Task: estimate the r2SCAN, for its lowest face result for Sc2TiN (space group Immm).
Answer: surface energy 1.27 J/m^2 and WF 3.17 eV